At the band alignment in G0W0 (on r2SCAN's bands) level, the (0001) surface of Li4Hf3S8 (space group R-3m) shows an ionisation energy of the most stable surface (G₀W₀) of 4.84 eV and a surface G0W0 electron affinity of 2.96 eV.